Calculated properties

formula & space group & method & result \\
\hline
Ti3SiC & Pm-3m & r²SCAN & formation enthalpy -0.64 eV atom⁻¹ \\
YPt2Ga3 & P6/mmm & PET-MAD-S 1.6 (machine-learned potential) & lowest zone-centre optic mode frequency (negative when imaginary) -63.00 cm^-1 \\
Ir2ZnAl8 & C2/m & r²SCAN & rigidity modulus 72.7 GPa; Young's modulus of elasticity 185 GPa; Poisson's coefficient ν 0.27; density 6.55 g/cm^3; incompressibility K 133 GPa; universal elastic anisotropy index 0.23 \\
I41md TaAs(001) on top of Pm-3m BaSnO3(110) & - & r2SCAN+rVV10 & shortest nearest-neighbour distance across the interface 1.85 Å; interface dipole 0.187 eV \\